Q: What does HSE06+D3 give for LaCr3As3 (P21/m)?
A: The total spin moment is 0.00 μB/formula unit.

Task: estimate the r2SCAN+D4 result for (SOCl2)2(Cl2) (P2_1/c).
Answer: total spin moment per formula unit 0.00 μB